DFT-PBE gives ZrCl4 (P2/c) a unit cell volume of 357.6 Å³ and a number of atoms in the cell of 10. DFT (LDA) predicts that LuNi2 Laves phase has a volume of the unit cell (Z = 8) of 325.1 Å³ and a volume per atom of 13.55 Å³. DFT-r2SCAN gives Ba2CuIrO6 (I4/mmm) a cell volume of 265.6 Å³ and a number of atoms in the cell of 20. DFT-r2SCAN gives NbZn (P4/mmm) a unit-cell volume of 31.74 Å³ and a number of atoms in the cell of 2. DFT-PBEsol predicts that rock-salt GeSe has a unit cell volume (8 atoms) of 172.1 Å³ and a volume per atom of 21.51 Å³. DFT-HSE06 gives GdPd2Ge2 (Fmmm) a unit-cell volume of 368.6 Å³ and a number of formula units Z of 4. optB88-vdW predicts that TaSeS (P3m1) has a volume of the unit cell of 63.15 Å³ and a number of formula units Z of 1. HSE06+D3(BJ) gives C4H12F2CuN20 (P4nc) a cell volume of 706.6 Å³, a number of formula units Z of 2 and a volume per atom of 9.058 Å³. DFT-r2SCAN gives Fr(NH3)NH2 (Pnma) a volume of the unit cell of 401.0 Å³ and a number of atoms in the cell of 32. MACE-MPA-0 (machine-learned potential) gives Nb3Pd4Si4 (Immm) a unit cell volume of 331.1 Å³, a number of formula units Z of 2 and a volume per atom of 15.05 Å³. DFT-HSE06 gives Au4Ge (P4/nbm) a unit-cell volume (Z = 2) of 185.5 Å³ and a volume per atom of 18.55 Å³. DFT-PBEsol gives BiO2 (P42/mnm) a unit-cell volume of 91.73 Å³ and a number of atoms in the cell of 6. r2SCAN+rVV10 predicts that CsTlO (F-43m) has a conventional cell volume of 1324 Å³ and a number of formula units Z of 16. DFT-r2SCAN predicts that SrTa4O11 (P6322) has a unit cell volume of 419.8 Å³ and a number of atoms in the cell of 32. DFT-r2SCAN predicts that AuSi29N40 (P1) has a unit cell volume (Z = 1) of 736.4 Å³. DFT-HSE06 predicts that V4WC4P (R-3m) has a unit cell volume (hexagonal axes) of 297.9 Å³, a number of formula units Z of 3 and a volume per atom of 9.931 Å³.